DFT results

GaAs (110) (F-43m)/CdS (110) (F-43m) interface / r2SCAN+rVV10 with HSE06 band edges / valence band offset (GaAs relative to CdS) 1.39 eV / conduction band offset (GaAs relative to CdS) 0.590 eV
AlGaAs2 (100) (P-4m2) [zincblende (110)]/CaMg2Sb2 (0001) (P-3m1) interface / r2SCAN+rVV10 with HSE06 band edges / valence band offset (AlGaAs2 relative to CaMg2Sb2) -0.49 eV / conduction band offset (AlGaAs2 relative to CaMg2Sb2) 0.09 eV
Fm-3m Na2O(110) on I-4 Cu2ZnSnSe4(100) / r2SCAN+rVV10 with HSE06 band edges / valence band offset (Na2O relative to Cu2ZnSnSe4) -1.11 eV / conduction band offset (Na2O relative to Cu2ZnSnSe4) 1.72 eV
Pna21 ZnSiN2(100) on Imma SiB3(110) / r2SCAN+rVV10 with HSE06 band edges / valence band offset (ZnSiN2 relative to SiB3) -1.55 eV / conduction band offset (ZnSiN2 relative to SiB3) 1.15 eV
BaF2 (111) (Fm-3m)/MnTiO3 (0001) (R-3) interface / r2SCAN+rVV10 with HSE06 band edges / valence band offset (BaF2 relative to MnTiO3) -3.75 eV / conduction band offset (BaF2 relative to MnTiO3) 1.73 eV
SiC (110) (F-43m)/GeS (100) (Pnma) interface / r2SCAN+rVV10 with HSE06 band edges / valence band offset (SiC relative to GeS) -1.48 eV / conduction band offset (SiC relative to GeS) -0.943 eV
Ima2 Sr2In2O5(100) on Pm-3m BaSnO3(100) / r2SCAN+rVV10 with HSE06 band edges / valence band offset (Sr2In2O5 relative to BaSnO3) 2.43 eV / conduction band offset (Sr2In2O5 relative to BaSnO3) 2.15 eV
CaSb2O6 (10-12) (P-31m)/ZnGeN2 (010) (Pna2_1) interface / r2SCAN+rVV10 with HSE06 band edges / valence band offset (CaSb2O6 relative to ZnGeN2) -2.80 eV / conduction band offset (CaSb2O6 relative to ZnGeN2) -1.26 eV
MgAl2Se4 (0001) (R-3m)/Sr3P4 (010) (Fdd2) interface / r2SCAN+rVV10 with HSE06 band edges / valence band offset (MgAl2Se4 relative to Sr3P4) -1.43 eV / conduction band offset (MgAl2Se4 relative to Sr3P4) -0.97 eV
AlInAs2 (112) (P-4m2) [zincblende (110)]/AlAs (110) (F-43m) interface / r2SCAN+rVV10 with HSE06 band edges (remark: not checked against measurements) / valence band offset (AlInAs2 relative to AlAs) 0.43 eV / conduction band offset (AlInAs2 relative to AlAs) -0.15 eV
P-3m1 MgCl2(0001) on R-3m GeSb2Te4(0001) / r2SCAN+rVV10 with HSE06 band edges / valence band offset (MgCl2 relative to GeSb2Te4) -4.38 eV / conduction band offset (MgCl2 relative to GeSb2Te4) 2.39 eV
Pmc21 ScAlN2(010) [wurtzite (10-10)] on P-3m1 La2O3(0001) / r2SCAN+rVV10 with HSE06 band edges / valence band offset (ScAlN2 relative to La2O3) 1.58 eV / conduction band offset (ScAlN2 relative to La2O3) 0.51 eV
Fm-3m K2Se(111) on C2/m Y2Si2O7(010) / r2SCAN+rVV10 with HSE06 band edges / valence band offset (K2Se relative to Y2Si2O7) 2.03 eV / conduction band offset (K2Se relative to Y2Si2O7) -1.63 eV
MgGeAs2 (100) (I-42d)/MgGeP2 (001) (I-42d) interface, lattice match 4 / hybrid DFT (HSE06) (remark: not checked against measurements) / valence band offset (MgGeAs2 relative to MgGeP2) 0.29 eV / conduction band offset (MgGeAs2 relative to MgGeP2) -0.27 eV
BaSe (100) (Fm-3m)/GaAs (110) (F-43m) interface / r2SCAN+rVV10 with HSE06 band edges / valence band offset (BaSe relative to GaAs) -0.76 eV / conduction band offset (BaSe relative to GaAs) 0.61 eV
BaTi2O5 (10-1) (C2)/KZnF3 (110) (Pm-3m) interface / r2SCAN+rVV10 with HSE06 band edges / valence band offset (BaTi2O5 relative to KZnF3) 2.23 eV / conduction band offset (BaTi2O5 relative to KZnF3) -0.576 eV
F-43m AgI(100) on P-4m2 HgCdTe2(001) [zincblende (100)] / r2SCAN+rVV10 (remark: not checked against measurements) / valence band offset (AgI relative to HgCdTe2) -0.07 eV / conduction band offset (AgI relative to HgCdTe2) 1.43 eV
I-42d AgGaTe2(110) on F-43m SiC(110) / r2SCAN+rVV10 with HSE06 band edges / valence band offset (AgGaTe2 relative to SiC) 1.08 eV / conduction band offset (AgGaTe2 relative to SiC) -0.09 eV
YF3 (101) (Pnma)/Ge (111) (Fd-3m) interface / r2SCAN+rVV10 with HSE06 band edges / valence band offset (YF3 relative to Ge) -6.66 eV / conduction band offset (YF3 relative to Ge) 2.98 eV
La2O2Te (102) (I4/mmm)/NaLuS2 (10-14) (R-3m) interface / r2SCAN+rVV10 with HSE06 band edges / valence band offset (La2O2Te relative to NaLuS2) 1.15 eV / conduction band offset (La2O2Te relative to NaLuS2) 0.524 eV
LaNbO4 (010) (C2/c)/HfSiO4 (110) (I4_1/amd) interface / r2SCAN+rVV10 with HSE06 band edges / valence band offset (LaNbO4 relative to HfSiO4) 0.84 eV / conduction band offset (LaNbO4 relative to HfSiO4) -1.19 eV
SrF2 (110) (Fm-3m)/PtP2 (100) (Pa-3) interface, lattice match 2 / r2SCAN+rVV10 with HSE06 band edges / valence band offset (SrF2 relative to PtP2) -4.12 eV / conduction band offset (SrF2 relative to PtP2) 3.19 eV
SrTiO3 (110) (Pm-3m)/ZrGeTe4 (010) (Cmc2_1) interface / r2SCAN+rVV10 with HSE06 band edges / valence band offset (SrTiO3 relative to ZrGeTe4) -2.20 eV / conduction band offset (SrTiO3 relative to ZrGeTe4) 0.499 eV
F-43m ZnS(110) on C2/c Bi2Se3O10(100) / r2SCAN+rVV10 with HSE06 band edges / valence band offset (ZnS relative to Bi2Se3O10) 2.02 eV
NaBr (100) (Fm-3m)/CuSbS2 (001) (Pnma) interface / r2SCAN+rVV10 with HSE06 band edges / valence band offset (NaBr relative to CuSbS2) -1.46 eV / conduction band offset (NaBr relative to CuSbS2) 2.24 eV
F-43m GaSb(110) on P-4m2 CdZnTe2(112) [zincblende (110)] / hybrid DFT (HSE06) (remark: not checked against measurements) / valence band offset (GaSb relative to CdZnTe2) 0.68 eV / conduction band offset (GaSb relative to CdZnTe2) -0.20 eV
Ba5Sb4 (100) (Cmce)/YNiBi (100) (F-43m) interface / r2SCAN+rVV10 with HSE06 band edges / valence band offset (Ba5Sb4 relative to YNiBi) -0.50 eV / conduction band offset (Ba5Sb4 relative to YNiBi) 0.00 eV
Fd-3m Ge(110) on P-4m2 InGaAs2(100) [zincblende (110)] / hybrid DFT (HSE06) (remark: not checked against measurements) / valence band offset (Ge relative to InGaAs2) 0.40 eV / conduction band offset (Ge relative to InGaAs2) 0.52 eV
AgAlSe2 (110) (I-42d)/AgGaSe2 (110) (I-42d) interface, lattice match 2 / r2SCAN+rVV10 (remark: not checked against measurements) / valence band offset (AgAlSe2 relative to AgGaSe2) -0.26 eV / conduction band offset (AgAlSe2 relative to AgGaSe2) 0.69 eV
WSe2 (0001) (P6_3/mmc)/ZnO (0001)A (P6_3mc) interface / r2SCAN+rVV10 with HSE06 band edges / valence band offset (WSe2 relative to ZnO) 0.46 eV / conduction band offset (WSe2 relative to ZnO) -0.65 eV
ScPtSb (100) (F-43m)/BaSnO3 (100) (Pm-3m) interface / r2SCAN+rVV10 with HSE06 band edges / valence band offset (ScPtSb relative to BaSnO3) 3.13 eV / conduction band offset (ScPtSb relative to BaSnO3) 1.32 eV
SiO2 (100) (P4_12_12)/Sc4C3 (110) (I-43d) interface, lattice match 2 / r2SCAN+rVV10 with HSE06 band edges / valence band offset (SiO2 relative to Sc4C3) -5.22 eV / conduction band offset (SiO2 relative to Sc4C3) 1.37 eV